compound & space group & theory & result \\
\hline
intermetallic PtCuAu$_2$ & P4mm, no. 99 & r²SCAN & nearest-neighbour bond length d(Pt–Cu) 2.60 Å; nearest-neighbour bond length d(Cu–Au) 2.68 Å; shortest Au–Au bond length 2.86 Å \\
intermetallic LaMg$_{16}$Al$_{12}$ & R3m, no. 160 & r²SCAN & average volume of lanthanum atoms by Bader partitioning 24.8 Å³; average volume of magnesium atoms by Bader partitioning 8.6 Å³; average volume of aluminum atoms by Bader partitioning 35.4 Å³ \\